Simulation summary

| Compound | Space group | Theory | Result |
|---|---|---|---|
| Ba₆PdAu | R3̄ | DFT-r2SCAN | elastic modulus c11 22.6 GPa; elastic modulus c12 7.3 GPa; elastic modulus c13 7.6 GPa; elastic modulus c33 27.9 GPa; elastic modulus c44 6.4 GPa; elastic modulus c14 -1.5 GPa |
| Ca₂MgRuO₆ | P2₁/c | DFT-r2SCAN | elastic modulus c44 96.1 GPa; elastic modulus c55 75.9 GPa; elastic modulus c66 66.5 GPa; elastic modulus c15 -0.1 GPa; elastic modulus c25 2.3 GPa; elastic modulus c35 -8.0 GPa |